DFT results

When HfTaSnSe6 [No. 8] (pressure: 1.5 GPa) is calculated with r²SCAN-L, the near-Fermi-level density of states (DOS, window half-width ≈ 0.2 eV) is 0.241 states/eV per atom.